Task: estimate the DFT (r2SCAN) result for Fe4Sc2Si4Zr in No. 71.
Answer: E_hull 37 meV/atom, E_coh per atom 5.22 eV per atom, D(E_F) 0.49 per eV per atom, bare electronic specific heat coefficient γ 12.6 mJ/(mol K²) and density ρ 5.28 g/cm^3

Task: estimate the DFT (r2SCAN) result for CaMg4Zn in Pmma.
Answer: E_hull 12 meV/atom, E_coh per atom 1.84 eV per atom, D(E_F) 0.43 per eV per atom, bare electronic specific heat coefficient γ 6.00 mJ/(mol K²) and density ρ 2.34 g/cm^3

Q: What does DFT (r2SCAN) give for Cu2Sr3Zn4 in No. 187?
A: The E_hull is 29 meV/atom, the E_coh per atom is 2.29 eV per atom, the D(E_F) is 0.61 per eV per atom, the bare electronic specific heat coefficient γ is 13.05 mJ/(mol K²) and the density ρ is 4.96 g/cm^3.

Q: What does DFT (r2SCAN) give for VZn2In in P4/mmm?
A: The E_hull is 80 meV/atom, the E_coh per atom is 2.53 eV per atom, the D(E_F) is 0.33 per eV per atom, the bare electronic specific heat coefficient γ is 3.16 mJ/(mol K²) and the density ρ is 7.71 g/cm^3.

Q: What does r2SCAN+rVV10 give for AsBaBiRh in No. 129?
A: The E_hull is 87 meV/atom, the E_coh per atom is 4.22 eV per atom, the D(E_F) is 0.62 per eV per atom, the bare electronic specific heat coefficient γ is 5.84 mJ/(mol K²), the density ρ is 7.94 g/cm^3 and the formation enthalpy with spin-orbit coupling is -0.805 eV per atom.

Q: What does DFT (r2SCAN) give for IrNbTi2 in No. 40?
A: The E_hull is 0.0 meV/atom, the E_coh per atom is 6.33 eV per atom, the D(E_F) is 0.77 per eV per atom, the bare electronic specific heat coefficient γ is 7.28 mJ/(mol K²), the density ρ is 9.84 g/cm^3 and the formation enthalpy with spin-orbit coupling is -0.606 eV per atom.

Q: What does r2SCAN+rVV10 give for TlAc3O3 in C2/m?
A: The E_hull is 17 meV/atom, the E_coh per atom is 5.95 eV per atom, the D(E_F) is 0.23 per eV per atom, the bare electronic specific heat coefficient γ is 3.78 mJ/(mol K²), the density ρ is 8.89 g/cm^3 and the formation enthalpy with spin-orbit coupling is -2.769 eV per atom.

Task: estimate the r2SCAN+rVV10 result for CsEuS2 in No. 194.
Answer: E_hull 28 meV/atom, E_coh per atom 4.19 eV per atom, D(E_F) 0.66 per eV per atom, bare electronic specific heat coefficient γ 6.24 mJ/(mol K²) and density ρ 4.79 g/cm^3

Task: estimate the DFT (r2SCAN) result for AuLa2Ni3Sn4 in No. 115.
Answer: E_hull 23 meV/atom, E_coh per atom 4.43 eV per atom, D(E_F) 0.49 per eV per atom, bare electronic specific heat coefficient γ 11.6 mJ/(mol K²), density ρ 8.82 g/cm^3 and formation enthalpy with spin-orbit coupling -0.606 eV per atom

Task: estimate the DFT (r2SCAN) result for BaRhZnGa2 in P4/mmm.
Answer: E_hull 44 meV/atom, E_coh per atom 3.47 eV per atom, D(E_F) 0.65 per eV per atom, bare electronic specific heat coefficient γ 7.70 mJ/(mol K²) and density ρ 6.53 g/cm^3

Q: What does DFT (r2SCAN) give for CoV5 in No. 65?
A: The E_hull is 22 meV/atom, the E_coh per atom is 4.77 eV per atom, the D(E_F) is 0.90 per eV per atom, the bare electronic specific heat coefficient γ is 12.72 mJ/(mol K²) and the density ρ is 6.83 g/cm^3.

Task: estimate the DFT (r2SCAN) result for FeNb3Se6 in No. 182.
Answer: E_hull 5 meV/atom, E_coh per atom 4.84 eV per atom, D(E_F) 0.49 per eV per atom, bare electronic specific heat coefficient γ 11.4 mJ/(mol K²) and density ρ 6.59 g/cm^3